First-principles data

Formula, Functional, Conventional cell volume (12 atoms) [Å³]
alpha-K2CO3, PET-MAD-S 1.6 (machine-learned potential), 195.4